DFT results

compound & symmetry & theory & result \\
\hline
K$_{3}$RbCs$_{2}$F$_{6}$ & C2/m, monoclinic & r2SCAN meta-GGA & energy above hull (E$_{hull}$) 20 meV/atom; E$_{coh}$ per atom 3.70 eV per atom; theoretical density 3.66 g/cm^3 \\
NiPuBr6 & C2/m & r2SCAN+U+rVV10 & hole effective mass at 7° from [10−1] 1.5 m_0; hole effective mass at 7° from [101] 6.3 m_0; b-axis hole effective mass 9.1 m_0 \\
HoRu2SiC & Cmcm & r2SCAN meta-GGA & centre of gravity of the occupied C 2p states with respect to the Fermi energy -4.43 eV \\
Li4NiMn3(PO4)4 & Pm & r2SCAN+U & conduction-band density-of-states effective mass 9.0 m_0; electron effective density of states (Nc) at 300 K 6.8e+20 per cm³; CB1–CB2 separation within the CBM spin channel 0.19 eV; separation between the spin-up and spin-down conduction band minima 1.33 eV; hole eff. mass 8.5 m_0; density of states effective mass of holes 5.9 m_0 \\